Task: estimate the PET-OMat-S (machine-learned potential) result for the Ta-Al-Ti compound Ta<sub>2</sub>Al<sub>3</sub>Ti<sub>2</sub> [R-3m, no. 166].
Answer: conventional cell volume (hexagonal axes, Z = 3) 350.9 Å³

Q: What does PBE give for c-HfO<sub>2</sub>?
A: The conventional cell volume (12 atoms) is 129.4 Å³ and the volume per atom is 10.78 Å³.